Y7FeCl12 (R-3) was studied in r2SCAN+rVV10, where its bulk modulus equals 21 GPa.
In5AlP4As2 (P3m1) (+2.4% biaxial strain in the (0001) plane) was studied in PET-MAD-S 1.6 (machine-learned potential), where its volume equals 26.6 Å³ per atom.
Within r2SCAN, Ba3SrMg2Si4O14 (Cm, no. 8) is found to have a mean phonon frequency (Ba) of 107 cm-1, a mean phonon frequency (Sr) of 130 cm-1, a mean phonon frequency (Mg) of 354 cm-1, a mean phonon frequency (Si) of 585 cm-1 and a mean phonon frequency (O) of 470 cm-1.
Within r2SCAN, BiCuOSe (P4/nmm) is found to have a mean Bader charge (Bi) of 1.77 e, a mean Bader charge (Cu) of 0.38 e, a mean Bader charge (O) of -1.24 e and a mean Bader charge (Se) of -0.91 e.
Dy2VO5 (Pnma, no. 62) (gap: own, wavelength: 589, thickness: 50) was studied in r2SCAN+U (remark: 4f levels left out), where its theoretical height of the onset of absorption above the band gap equals 0.07 eV, its theoretical Kane energy of the transition across the least direct gap equals 0.01 eV, its refractive index at 589 nm equals 2.16 and its birefringence at 589 nm equals 0.014.
Within r2SCAN+rVV10, C14H20MnN2O10 (P-1, no. 2) is found to have an elastic constant (C45) of 1.2 GPa, an elastic constant (C46) of -0.1 GPa and an elastic constant (C56) of 3.7 GPa.
InRuO4 (P2_1/c, no. 14) was studied in r2SCAN, where its shear modulus equals 82.5 GPa, its Young's modulus equals 218 GPa, its Poisson ratio equals 0.32, its density equals 6.61 g/cm³, its hydrostatic bulk modulus equals 195 GPa and its universal anisotropy index equals 2.5.
Within r2SCAN, SrNi4Ga8 (I4/mmm, no. 139) is found to have an interband ε2 (3 eV) of 17 and an interband ε2 (5 eV) of 11.
Within r2SCAN+rVV10, Ca2Sc2Bi2P (I4/mmm, no. 139) is found to have a quadrupole coupling size (Sc) of 50.7 MHz, a highest NQR line (Sc) of 10.8 MHz, a field gradient Vzz (Bi) of -13.1 ×10²¹ V/m², a field gradient's asymmetry (Bi) of 0.00, a quadrupole coupling size (Bi) of 133 MHz and a highest NQR line (Bi) of 22.2 MHz.
Within r2SCAN+rVV10 and HSE06, C8H20Br2CoO6 (P-1, no. 2) is found to have an electronic permittivity of 2.55, an ionic permittivity of 0.91, a refractive index of 1.60, a birefringence of 0.041, a reflectance below the gap of 0.053 and an electronic polarisability of 28.0 Å³ per formula unit.
Within r2SCAN, Mg6Sb2PN (Fm-3m, no. 225) is found to have an elastic constant (C11) of 141 GPa, an elastic constant (C12) of 33.4 GPa and an elastic constant (C44) of 41.3 GPa.
YPtCuSi2 (I-4m2, no. 119) was studied in r2SCAN, where its field gradient Vzz (Cu) equals 0.40 ×10²¹ V/m², its field gradient's asymmetry (Cu) equals 0.00, its quadrupole coupling size (Cu) equals 2.11 MHz, its highest NQR line (Cu) equals 1.05 MHz and its field gradient Vzz (Si) equals -0.53 ×10²¹ V/m².
Within r2SCAN, pyrochlore Cd2Re2O7 is found to have an electrons per atom (filled shells, Cd 4d) of 9.9, a band centre from the Fermi level (filled shells, Cd 4d) of -8.24 eV, an electrons per atom (filled shells, Re 5d) of 4.3, a band centre from the Fermi level (filled shells, Re 5d) of -4.96 eV, an electrons per atom (filled shells, O 2p) of 5.0 and a band centre from the Fermi level (filled shells, O 2p) of -4.91 eV.
A neutral vacancy on the titanium sublattice in gamma-TiCu (P4/nmm, no. 129) (titanium chemical potential at its upper limit) was studied in r2SCAN (remark: ends as Cu on Ti's site beside a vacancy of Cu), where its unrelaxed formation energy equals 3.14 eV.
Within r2SCAN, K6U5V2O23 (P2_1/c, no. 14) is found to have an electron density of states mass of 27 m_e, an effective density of conduction states at 300 K of 3.5e+21 per cm³, a distance to the next conduction band of 0.00 eV, a hole mass of 5.4 m_e, a hole density of states mass of 5.0 m_e and an effective density of valence states at 300 K of 2.8e+20 per cm³.
the YPt2/zinc oxide (10-10) interface was studied in r2SCAN, where its interface energy equals -1.20 J/m².